Calculated properties

Crystal  Space group  experiment  Theory  Result
orthorhombic GeSe  -  -  r2SCAN+rVV10  sliding energy barrier 6.22 meV/Å²
Al1 Nb1  P$\bar{3}$m1, trigonal  -  PBEsol  mean atomic volume 17.0 A^3/atom
As6 Mg4 Mn5 O24  I$\bar{4}$, tetragonal  -  r2SCAN+U  magnetic moment per atom 0.00 μB per atom
zinc-blende InP  -  shear modulus = 34 GPa, Young's modulus = 92 GPa (zincblende, single crystal, 300 K, any direction within (111) plane, derived from measured elastic constants, ultrasound velocity), C11 = 102.2 GPa (zinc-blende, single crystal, 298 K, average of three measurements, ultrasound velocity), C12 = 56.1 GPa (298 K), C44 = 46 GPa (single crystal, 298 K), Poisson's ratio = 0.36  PET-OMAD-S (machine-learned potential)  shear modulus (VRH average) 31.61 GPa; isotropic Young's modulus in the Voigt–Reuss–Hill (VRH) scheme 81.32 GPa; elastic stiffness c11 90.39 GPa; elastic stiffness c12 49.95 GPa; elastic stiffness c44 42.64 GPa; polycrystalline Poisson's ratio ν (Hill average) 0.286
Mg1 Na3 Sb1 Se1  P4/nmm, tetragonal  -  r2SCAN+rVV10  E$_{f}$ -0.94 eV/atom
ScAl3O6  R32  -  r2SCAN  magnetic moment per atom 0.00 μB per atom
K1 Nb1 O6 W1  P3, trigonal  -  r2SCAN  E$_{f}$ -2.56 eV/atom
Mo1 Na1 O2  C2/m, monoclinic  -  r2SCAN  maximum local moment m$_{max}$ 1.47 μ_B; net magnetization 0.00 T; magnetic energy difference ΔE = E$_{other}$ − E$_{FM}$ (lowest-energy other order) -52 meV per magnetic atom